Computed values

AM05 run on Zn3InGaO6 (space group R3m) finished: unit cell volume (hexagonal axes, Z = 3) = 390.8 Å³
PET-OMat-S (machine-learned potential) run on TiInNi2O6 (space group R3, no. 146) finished: unit cell volume (hexagonal axes, Z = 3) = 325.3 Å³
PBEsol run on HfZrSnSe6 (space group P3m1, no. 156) finished: volume of the unit cell = 219.3 Å³, number of atoms in the cell = 9, volume per atom = 24.37 Å³
r²SCAN+U run on Sr2CrCl6 (space group C2, no. 5) finished: conventional cell volume = 1151 Å³, number of formula units Z = 4